rev-vdW-DF2 run on AsCl5 (Pmmn) finished: volumetric mass density = 2.50 g/cm³, signed distance to the hull of all other phases (positive above) = 57 meV/atom
DFT-r2SCAN run on NaY2CuS4 (C2/m) finished: volumetric mass density = 3.68 g/cm³, signed distance to the hull of all other phases (positive above) = 32 meV/atom, cohesive energy per atom = 4.97 eV/atom
DFT-r2SCAN run on K2BaTa2O7 (No. 139) finished: volumetric mass density = 6.48 g/cm³, cohesive energy per atom = 6.29 eV/atom
DFT-r2SCAN run on Cu2Cd Laves phase (No. 194) finished: volumetric mass density = 9.29 g/cm³, signed distance to the hull of all other phases (positive above) = 8 meV/atom, cohesive energy per atom = 2.95 eV/atom, DOS at the Fermi level = 0.34 per eV per atom
DFT-r2SCAN run on Cu8(AsPO7)(P2O7)3 (No. 1) finished: volumetric mass density = 4.14 g/cm³, signed distance to the hull of all other phases (positive above) = 2 meV/atom, cohesive energy per atom = 4.84 eV/atom
DFT-r2SCAN run on rock-salt CsH (Fm-3m) finished: volumetric mass density = 3.43 g/cm³, signed distance to the hull of all other phases (positive above) = -69 meV/atom, cohesive energy per atom = 1.77 eV/atom; vs expt.: density = 3.41 g/cm³ (cubic), cohesive energy = 1.78 eV per atom
r2SCAN+rVV10 run on Hg2IBr (I4mm) finished: volumetric mass density = 7.74 g/cm³, signed distance to the hull of all other phases (positive above) = 4 meV/atom, cohesive energy per atom = 1.49 eV/atom
DFT-r2SCAN run on Pt8Cu5Al2 (No. 87) finished: volumetric mass density = 15.38 g/cm³, cohesive energy per atom = 5.19 eV/atom, DOS at the Fermi level = 0.45 per eV per atom
DFT-r2SCAN run on LuMgCu4 (F-43m) finished: volumetric mass density = 8.44 g/cm³, signed distance to the hull of all other phases (positive above) = -33 meV/atom, cohesive energy per atom = 3.84 eV/atom, DOS at the Fermi level = 0.41 per eV per atom
DFT-r2SCAN run on MgFe2O4 (No. 160) finished: volumetric mass density = 4.49 g/cm³, signed distance to the hull of all other phases (positive above) = 47 meV/atom, cohesive energy per atom = 5.23 eV/atom; vs expt.: MgFe2O4 (cubic, Fd-3m): density = 4.52 g/cm³
r2SCAN+rVV10 run on BiSbSe2S (No. 156) finished: volumetric mass density = 6.27 g/cm³, signed distance to the hull of all other phases (positive above) = 50 meV/atom, cohesive energy per atom = 3.09 eV/atom
DFT-r2SCAN run on BaCu2SnSe4 (Ama2) finished: volumetric mass density = 5.44 g/cm³, signed distance to the hull of all other phases (positive above) = -1 meV/atom, cohesive energy per atom = 3.77 eV/atom; vs expt.: density = 5.555 g/cm³ (orthorhombic, X-ray density)
DFT-r2SCAN run on Yb(NO2)2Cl (No. 7) finished: volumetric mass density = 3.48 g/cm³, signed distance to the hull of all other phases (positive above) = 232 meV/atom, cohesive energy per atom = 4.10 eV/atom
DFT-PBEsol run on NbTe (No. 225) finished: volumetric mass density = 8.19 g/cm³, DOS at the Fermi level = 1.48 per eV per atom
DFT-r2SCAN run on Zr4CN3 (No. 123), nonmagnetic calculation finished: volumetric mass density = 7.06 g/cm³, cohesive energy per atom = 7.32 eV/atom, DOS at the Fermi level = 0.297 per eV per atom
r2SCAN+rVV10 run on MnFeSb (P4/nmm) finished: volumetric mass density = 7.45 g/cm³, signed distance to the hull of all other phases (positive above) = 113 meV/atom, cohesive energy per atom = 3.77 eV/atom, DOS at the Fermi level = 0.08 per eV per atom
DFT-r2SCAN run on Gd3FeAl5 (No. 12) finished: volumetric mass density = 6.11 g/cm³, signed distance to the hull of all other phases (positive above) = 22 meV/atom, cohesive energy per atom = 4.32 eV/atom, DOS at the Fermi level = 0.59 per eV per atom
DFT-r2SCAN run on Fe2AsS3 (No. 6) finished: volumetric mass density = 5.51 g/cm³, signed distance to the hull of all other phases (positive above) = 38 meV/atom, cohesive energy per atom = 3.92 eV/atom, DOS at the Fermi level = 0.07 per eV per atom
DFT-r2SCAN run on LuThRh (No. 62) finished: volumetric mass density = 11.41 g/cm³, cohesive energy per atom = 5.90 eV/atom, DOS at the Fermi level = 0.527 per eV per atom
DFT-PBE run on Y2Ir2In (P4/mbm) finished: volumetric mass density = 10.33 g/cm³, signed distance to the hull of all other phases (positive above) = 61 meV/atom, cohesive energy per atom = 5.74 eV/atom, DOS at the Fermi level = 0.55 per eV per atom
DFT-PBE run on BaMnVF6 (No. 146) finished: volumetric mass density = 4.11 g/cm³, signed distance to the hull of all other phases (positive above) = 123 meV/atom, cohesive energy per atom = 4.88 eV/atom
r2SCAN+D4 run on ZrV2S4 (No. 12) finished: volumetric mass density = 4.13 g/cm³, signed distance to the hull of all other phases (positive above) = 41 meV/atom
DFT-r2SCAN run on V3Ru2Ir4Ga3 (No. 44) finished: volumetric mass density = 13.42 g/cm³, signed distance to the hull of all other phases (positive above) = 56 meV/atom, cohesive energy per atom = 5.80 eV/atom, DOS at the Fermi level = 0.16 per eV per atom
DFT-PBE run on La5InN4 (No. 65) finished: volumetric mass density = 6.61 g/cm³, signed distance to the hull of all other phases (positive above) = 69 meV/atom, cohesive energy per atom = 5.53 eV/atom, DOS at the Fermi level = 0.19 per eV per atom